Simulation summary

DFT (LDA) run on hexagonal SrIn2P2 in P63/mmc, no. 194 finished: cell volume (10 atoms) = 252.3 Å³
DFT-PBEsol run on rhombohedral Ca2OsBiO6 in R-3, no. 148 finished: cell volume (hexagonal axes, Z = 3) = 410.2 Å³
rev-vdW-DF2 run on cubic antiperovskite Sr3GeO in Pm-3m, no. 221 finished: cell volume = 127.8 Å³, number of formula units Z = 1
r2SCAN+rVV10 run on LaCuTc2O6 in R32 finished: cell volume (hexagonal axes, 30 atoms) = 346.5 Å³, volume per atom = 11.55 Å³
AM05 run on orthorhombic NbWV2Ge8 in Pmmm, no. 47 finished: cell volume (12 atoms) = 179.2 Å³, volume per atom = 14.94 Å³
DFT-PBEsol run on cubic bismuth monotelluride in Fm-3m, no. 225 finished: cell volume = 260.4 Å³, number of atoms in the cell = 8
DFT-r2SCAN run on rhombohedral YAl3C3 in R-3m, no. 166 finished: cell volume (hexagonal axes, Z = 6) = 528.4 Å³
RPBE+D3 run on hexagonal close-packed magnesium finished: cell volume = 46.83 Å³, number of atoms in the cell = 2
DFT-r2SCAN run on tetragonal AgBa2AsO6 in I4/m, no. 87 finished: cell volume (20 atoms) = 273.4 Å³
EAM (force field) run on TiTaCu2 in P-6m2 finished: cell volume = 58.64 Å³, number of atoms in the cell = 4
DFT (LDA) run on hexagonal ZrCo6Ge6 in P6/mmm, no. 191 finished: cell volume (13 atoms) = 161.4 Å³, volume per atom = 12.41 Å³
r2SCAN+rVV10 run on Li2Pd2Si in I4/mmm finished: cell volume = 139.2 Å³, number of atoms in the cell = 10
DFT-PBEsol run on orthorhombic HfZr2Co4Si4 in Imm2, no. 44 finished: cell volume = 300.5 Å³, number of atoms in the cell = 22
DFT-PBEsol run on rhombohedral BiAlSe3 in R3c, no. 161 finished: cell volume (hexagonal axes) = 736.1 Å³, number of formula units Z = 6, volume per atom = 24.54 Å³
DFT-r2SCAN run on orthorhombic Ni2RhZn2 in Cmmm, no. 65 finished: cell volume = 243.0 Å³, number of atoms in the cell = 20
DFT-HSE06 run on tetragonal Mg2SnGeAs4 in I-4, no. 82 finished: cell volume (16 atoms) = 418.9 Å³, volume per atom = 26.18 Å³
DFT (LDA) run on hexagonal KZnCO3F in P-6m2, no. 187 finished: cell volume (Z = 1) = 82.78 Å³
DFT-PBEsol run on hexagonal Mg7P3 in P63mc, no. 186 finished: cell volume = 387.9 Å³, number of formula units Z = 2
MACE-MPA-0 (machine-learned potential) run on tetragonal Tl2CdGeSe4 in I-42m, no. 121 finished: cell volume (16 atoms) = 466.2 Å³, volume per atom = 29.14 Å³
optB88-vdW run on orthorhombic AlInAu2Sb4 in P222, no. 16 finished: cell volume = 203.9 Å³, number of formula units Z = 1
GFN1-xTB (tight binding) run on tetragonal AgCu8 in I4/mmm, no. 139 finished: cell volume (Z = 2) = 260.7 Å³, volume per atom = 14.49 Å³
DFT-r2SCAN run on tetragonal Ti2CrIr in P4/mmm, no. 123 finished: cell volume (Z = 1) = 57.80 Å³, volume per atom = 14.45 Å³
DFT-r2SCAN run on LaNi2Ge2 in P4/nmm finished: cell volume (10 atoms) = 170.7 Å³
DFT-HSE06 run on trigonal Ca2CdO3 in P-3m1, no. 164 finished: cell volume (Z = 1) = 81.55 Å³